DFT results

We ran optPBE-vdW on InGa₄PBi₄ (space group R3m, rhombohedral) and found that its D(E) averaged from about 0.2 eV below to about 0.2 eV above EF is 0.166 states/eV per atom. When Mg₂LuAs₂ (space group P3̄m1, trigonal) (in the unit cell of Mg₂LaAs₂) is calculated with DFT (PBEsol), the D(E) averaged from about 0.2 eV below to about 0.2 eV above EF is 0.429 states/eV per atom. We ran DFT (PBEsol) on YSc₂N (space group R3̄m, rhombohedral) and found that its D(E) averaged from about 0.2 eV below to about 0.2 eV above EF is 1.049 states/eV per atom, its Fermi velocity averaged over the Fermi surface is 2.017 10⁵ m/s, its VRH shear modulus G is 36.97 GPa, its E_Hill is 95.19 GPa, its elastic stiffness c11 is 165.8 GPa and its elastic stiffness c12 is 51.02 GPa. When Ta₂Zr₄C₃ (space group P3m1, trigonal) is calculated with r2SCAN+SOC, the D(E) averaged from about 0.2 eV below to about 0.2 eV above EF is 0.869 states/eV per atom. We ran DFT (LDA) on YMg₂La (space group Fm3̄m, cubic) and found that its D(E) averaged from about 0.2 eV below to about 0.2 eV above EF is 1.079 states/eV per atom and its Fermi velocity averaged over the Fermi surface is 2.905 10⁵ m/s. We ran vdW-DF3-opt1 on Ti₄PdCu (space group P4/mmm, tetragonal) and found that its D(E) averaged from about 0.2 eV below to about 0.2 eV above EF is 0.558 states/eV per atom. We ran DFT (PBEsol) on NiSiP₂ (space group P4̄m2, tetragonal) ((001) in-plane biaxial strain of +1%, no out-of-plane cell relaxation) and found that its D(E) averaged from about 0.2 eV below to about 0.2 eV above EF is 0.413 states/eV per atom, its Fermi velocity averaged over the Fermi surface is 5.108 10⁵ m/s, its elastic strain energy is 2.317 meV per atom and its average in-plane stress (tensile positive) is 2.190 GPa. When Ti2Ta2C3 (space group C2/m) (on the lattice of Cr2Ta2C3) is calculated with optB86b-vdW, the D(E) averaged from about 0.2 eV below to about 0.2 eV above EF is 0.202 states/eV per atom. When Ba₃Al₂In₄ (space group C2/m, monoclinic) (3 GPa) is calculated with hybrid DFT (HSE06), the D(E) averaged from about 0.2 eV below to about 0.2 eV above EF is 0.362 states/eV per atom. We ran rMS-RPBEl on CsCl-type PdAl (+1% uniaxial deformation along [111]) and found that its D(E) averaged from about 0.2 eV below to about 0.2 eV above EF is 0.313 states/eV per atom, its Fermi velocity averaged over the Fermi surface is 10.54 10⁵ m/s, its elastic strain energy is 0.969 meV per atom and its uniaxial normal stress (compression negative) is 2.244 GPa. When half-Heusler MgPtSb (space group F4̄3m, cubic) is calculated with PBEsol+SOC, the D(E) averaged from about 0.2 eV below to about 0.2 eV above EF is 0.399 states/eV per atom and the Fermi velocity averaged over the Fermi surface is 7.687 10⁵ m/s. We ran DFT (r2SCAN) on IrAu₃ (space group I4/mmm, tetragonal) and found that its D(E) averaged from about 0.2 eV below to about 0.2 eV above EF is 1.017 states/eV per atom, its Fermi velocity averaged over the Fermi surface is 2.715 10⁵ m/s, its orientationally averaged unscreened plasma frequency is 4.212 eV, its Drude plasma frequency for light polarized in the basal plane is 4.446 eV, its c-axis unscreened plasma energy is 3.699 eV and its orientationally averaged ρλ figure of merit is 11.80 10⁻¹⁶ Ω m².